Cs3 Ge1 Te3 in C2/c was studied in DFT (r2SCAN), where its calculated density equals 4.38 g/cm3, its ΔE vs. competing phases equals -65 meV per atom and its cohesive energy of the solid equals 2.83 eV per atom.
Within DFT (PBEsol), Co1 Dy1 Sn1 in Pnma is found to have a calculated density of 9.73 g/cm3, a ΔE vs. competing phases of -3 meV per atom and an electronic density of states at the Fermi level N(E_F) of 0.71 per eV per atom.
As1 Bi3 Te6 in Pm was studied in DFT (r2SCAN), where its calculated density equals 6.98 g/cm3, its ΔE vs. competing phases equals 21 meV per atom and its cohesive energy of the solid equals 2.52 eV per atom.
Au1 O8 Ta3 in P2₁/c was studied in DFT (r2SCAN), where its calculated density equals 9.46 g/cm3, its ΔE vs. competing phases equals 109 meV per atom and its cohesive energy of the solid equals 6.77 eV per atom.
Within DFT (PBEsol), ReAlSi in I4mm is found to have a calculated density of 9.94 g/cm3 and a ΔE vs. competing phases of 11 meV per atom.
La3 Li4 O18 Sr1 V6 in P4/mmm was studied in DFT (r2SCAN), where its calculated density equals 5.33 g/cm3, its ΔE vs. competing phases equals 67 meV per atom, its cohesive energy of the solid equals 6.01 eV per atom and its electronic density of states at the Fermi level N(E_F) equals 0.30 per eV per atom.
Within r2SCAN+rVV10, Si₀.₇₃Mg₀.₂₇O₀.₃₉₉N₀.₈₈₈ glass (remark: a learned potential made the glass) is found to have a mass density (ρ) of 2.919 g/cm3, an elastic modulus (E) of 182.926 GPa, a cation coordination number (mean) of 4.229, an avg. bond length of 1.841 Å and an energy of formation from the elements of -1.642 eV per atom.
Within DFT (r2SCAN), Al1 H1 Mn4 Ti3 in Pmmm is found to have a calculated density of 5.39 g/cm3, a cohesive energy of the solid of 3.88 eV per atom and an electronic density of states at the Fermi level N(E_F) of 0.73 per eV per atom.
Within DFT (r2SCAN), Al1 C1 Ta3 in Pm3̄m is found to have a calculated density of 12.42 g/cm3, a ΔE vs. competing phases of 409 meV per atom, a cohesive energy of the solid of 7.16 eV per atom and an electronic density of states at the Fermi level N(E_F) of 1.06 per eV per atom.
Ge1 O6 Si2 in P4₂/mnm was studied in DFT (r2SCAN), where its calculated density equals 5.01 g/cm3, its ΔE vs. competing phases equals 112 meV per atom and its cohesive energy of the solid equals 5.87 eV per atom.
Ru2ZnSn in Fm-3m was studied in DFT (PBEsol), where its calculated density equals 10.89 g/cm3, its ΔE vs. competing phases equals 95 meV per atom and its electronic density of states at the Fermi level N(E_F) equals 1.11 per eV per atom.
Within r2SCAN+rVV10, Au1 Rb3 Sn4 in Pmmn is found to have a calculated density of 5.03 g/cm3, a ΔE vs. competing phases of -29 meV per atom and a cohesive energy of the solid of 2.90 eV per atom.
BiCuTe2 in R3m was studied in DFT (r2SCAN), where its calculated density equals 7.22 g/cm3 and its ΔE vs. competing phases equals 49 meV per atom.
Within DFT (r2SCAN), Al1 Rh5 Zr2 in Pbam is found to have a calculated density of 9.85 g/cm3, a ΔE vs. competing phases of -51 meV per atom, a cohesive energy of the solid of 6.23 eV per atom and an electronic density of states at the Fermi level N(E_F) of 0.55 per eV per atom.
Al2 Co1 Mn2 Ni2 Pt1 in P4̄m2 was studied in DFT (r2SCAN), where its calculated density equals 8.78 g/cm3.
O8 Ti3 V2 in P4₂/nnm was studied in r2SCAN+U, where its calculated density equals 4.39 g/cm3 and its ΔE vs. competing phases equals 122 meV per atom.
Within r2SCAN+rVV10, amorphous Ti79Zn21 oxide (remark: a learned potential made the glass) is found to have a mass density (ρ) of 4.206 g/cm3, an elastic modulus (E) of 120.471 GPa, a cation coordination number (mean) of 5.390, an avg. bond length of 1.949 Å and an energy of formation from the elements of -3.042 eV per atom.
(SiO₂)₀.₆₀₁(Y₂O₃)₀.₁₈₂(Al₂O₃)₀.₁₆₈(B₂O₃)₀.₀₄₉ glass was studied in r2SCAN+rVV10 (remark: a learned potential made the glass), where its mass density (ρ) equals 3.31 g/cm3.
Cd3 Hg1 Se4 in P3m1 was studied in DFT (r2SCAN), where its calculated density equals 6.101 g/cm3, its mean NN distance equals 2.659 Å, its a-axis length equals 4.349 Å, its unit-cell parameter c equals 14.18 Å and its average Se-site bond length (4 nearest neighbors) equals 2.662 Å.
Within r2SCAN+U, Sr2NiAsO6 in Fm-3m is found to have a calculated density of 5.81 g/cm3.
Ge₁₈Te₅₈Se₂₄ glass (at.%) was studied in r2SCAN+rVV10 (remark: a learned potential made the glass), where its mass density (ρ) equals 5.094 g/cm3, its elastic modulus (E) equals 16.856 GPa, its average CN equals 2.420, its avg. bond length equals 2.603 Å and its energy of formation from the elements equals -0.002 eV per atom.
ScRuIr5SnB in Imm2 was studied in DFT (r2SCAN), where its calculated density equals 15.85 g/cm3, its ΔE vs. competing phases equals 83 meV per atom, its cohesive energy of the solid equals 6.59 eV per atom and its electronic density of states at the Fermi level N(E_F) equals 0.45 per eV per atom.
CaPdAuBi in F-43m was studied in DFT (r2SCAN) (remark: elastically unstable), where its calculated density equals 10.6 g/cm3.
Ge₇Sb₂₃Se₂₀S₅₀ glass (at.%) was studied in r2SCAN+rVV10 (remark: a learned potential made the glass), where its mass density (ρ) equals 3.81 g/cm3.
Si₀.₆₅Al₀.₃Ca₀.₀₅O₀.₆₈₆N₀.₇₄₃ glass was studied in r2SCAN+rVV10 (remark: a learned potential made the glass), where its mass density (ρ) equals 2.89 g/cm3.
Within r2SCAN+rVV10, Ge₃₉Te₂₁Se₄₀ glass (at.%) (remark: a learned potential made the glass) is found to have a mass density (ρ) of 4.76 g/cm3.
amorphous Si68Al32 oxide was studied in r2SCAN+rVV10 (remark: a learned potential made the glass), where its mass density (ρ) equals 2.326 g/cm3, its elastic modulus (E) equals 75.337 GPa, its cation coordination number (mean) equals 4.028, its avg. bond length equals 1.665 Å and its energy of formation from the elements equals -2.993 eV per atom.
Within DFT (r2SCAN), Sc1 Zn2 in Fd3̄m is found to have a calculated density of 5.875 g/cm3, a mean NN distance of 2.749 Å, an a-axis length of 7.351 Å and a shortest Zn nearest-neighbor distance of 2.599 Å.
RaCu2O3 in Cmmm was studied in r2SCAN+U, where its calculated density equals 7.00 g/cm3 and its ΔE vs. competing phases equals 14 meV per atom.
Al4 Co1 Cu1 Ni2 in P4mm was studied in DFT (PBEsol), where its calculated density equals 6.072 g/cm3, its mean NN distance equals 2.475 Å, its a-axis length equals 2.876 Å, its unit-cell parameter c equals 11.50 Å and its average Al-site bond length (12 nearest neighbors) equals 2.610 Å.
Within r2SCAN+rVV10, Mg2 S1 Si2 Te5 in P2 is found to have a calculated density of 3.97 g/cm3, a ΔE vs. competing phases of 170 meV per atom and a cohesive energy of the solid of 3.30 eV per atom.
Within r2SCAN+U, NiSc2O4 in P-1 is found to have a calculated density of 4.52 g/cm3 and a ΔE vs. competing phases of 75 meV per atom.